DFT results

- Zr2I3Cl3 in P-62m: r2SCAN+rVV10 E_above_hull 22 meV per atom, cohesive energy 4.12 eV per atom, density 3.98 g/cm3, DFT+SOC formation energy -1.583 eV per atom
- alpha-quartz SiO2 in No. 154, defect pair of substitutional carbon on the silicon site and an interstitial potassium atom: r²SCAN (remark: the host may rearrange around C_Si–K_i(-1); the host may rearrange around K_i(-1)) binding energy Eb (C_{Si}⁰ + K_{i}⁻ -> (C_{Si}-K_{i})⁻, energy released on pairing) 2.46 eV
- Ba3ZnFe2O9 in P-3m1: r2SCAN+U magnetisation μ0M 0.41 T, spin polarization at EF -32 %
- Ca2MnF6 in No. 136: r2SCAN+U and HSE06 static relative permittivity 7
- TaMnIr2 in No. 123, ferromagnetic alignment: r2SCAN+SOC highest spin magnetic moment among all atomic sites 2.926 Bohr magnetons, largest orbital moment magnitude on any atom 0.038 Bohr magnetons
- SnGeSeS(011) surface in No. 11: r2SCAN+rVV10 specific surface energy 0.4 J/m²
- Y5Zn2Al in I4/mcm: r²SCAN worst-axis resistivity scaling figure of merit ρ0 × λ 32.1 ×10⁻¹⁶ Ω m², transport spin polarization -21 %
- ZrW2O8 in No. 164: r2SCAN+rVV10 E_above_hull 82 meV per atom, cohesive energy 6.79 eV per atom, density 5.86 g/cm3, DFT+SOC formation energy -2.641 eV per atom; vs lab value: ZrW2O8 (P213): density = 5.08 g/cm³
- face-centered cubic Pt(111) on hexagonal AlN(11-20): r2SCAN+rVV10 shortest film–substrate distance 2.13 Å, interfacial dipole energy 1.23 eV
- glassy W0.62Ni0.14Nb0.13Mo0.11: r²SCAN (remark: a learned potential made the glass; some cells are partly ordered) density 15.2 g/cm3
- Fe2Ir in No. 63: r²SCAN number of electrons in occupied 3d states per Fe atom 6.6, Fe 3d-band center vs. EF (occupied states) -3.17 eV, number of electrons in occupied 5d states per Ir atom 8.1, Ir 5d-band center vs. EF (occupied states) -3.36 eV
- PdAu3Bi4 in No. 25: r²SCAN Pd 4d contribution to N(EF) in states per eV per Pd atom 0.26, Au 5d contribution to N(EF) in states per eV per Au atom 0.11, Bi 6s contribution to N(EF) in states per eV per Bi atom 0.035, Bi 6p contribution to N(EF) in states per eV per Bi atom 0.63